{"compound": "Cs2(AsF6)F2", "space_group": "C2/m", "method": "HSE06", "calculated band gap [eV]": 4.39}
{"compound": "ZrNi5", "space_group": "Cmmm", "system": "+1.6% uniaxial strain along [010]", "method": "WC", "density of states within about 0.2 eV of the Fermi level [states/eV per atom]": 1.043}